DFT results

Q: What does MACE-MPA-0 (machine-learned potential) give for IrCu2Ti (Pmm2)?
A: The unit cell volume (4 atoms) is 54.75 Å³.

Task: estimate the optB88-vdW result for Fe3As (Pm-3n).
Answer: cell volume (Z = 2) 98.06 Å³ and volume per atom 12.26 Å³

Task: estimate the r²SCAN result for cubic HfSrO3.
Answer: unit cell volume 69.84 Å³ and number of atoms in the cell 5

Task: estimate the r²SCAN result for BiPd2Dy4Ca (I4/mcm).
Answer: unit-cell volume 832.6 Å³ and number of formula units Z 4

Task: estimate the GGA-PBE result for YGaAl2O6 (R3).
Answer: unit cell volume (hexagonal axes, 30 atoms) 310.2 Å³

Task: estimate the MACE-MPA-0 (machine-learned potential) result for SnHfGe2O8 (I-4m2).
Answer: cell volume V (24 atoms) 284.8 Å³

Task: estimate the GGA-PBEsol result for Al3P2Sb (P3m1).
Answer: cell volume 138.9 Å³ and number of formula units Z 1

Q: What does r²SCAN give for Sr3SiO5 (P-43m)?
A: The volume of the conventional unit cell is 142.8 Å³ and the number of formula units Z is 1.

Q: What does r²SCAN give for RuV3 (Cmcm)?
A: The conventional cell volume is 210.5 Å³ and the number of atoms in the cell is 16.

Q: What does r²SCAN give for AlIrNiTa (I-4m2)?
A: The conventional cell volume (Z = 2) is 114.1 Å³.

Task: estimate the r²SCAN result for skutterudite IrP3.
Answer: unit-cell volume (Z = 8) 520.3 Å³

Q: What does GGA-PBEsol give for Cd4MgSSe4 (Imm2)?
A: The unit cell volume is 540.7 Å³ and the number of formula units Z is 2.

Q: What does r²SCAN give for Cu4FeS4 (I-42m)?
A: The cell volume is 299.5 Å³ and the number of atoms in the cell is 18.

Q: What does GGA-PBEsol give for MgZnGeSe4 (I-4)?
A: The volume of the unit cell (14 atoms) is 355.5 Å³.

Q: What does GGA-PBE give for Al?
A: The unit cell volume is 66.04 Å³, the number of atoms in the cell is 4 and the volume per atom is 16.51 Å³.

Task: estimate the Stillinger-Weber (force field) result for Cd5ZnS5Se (P3m1).
Answer: unit cell volume 293.9 Å³ and number of formula units Z 1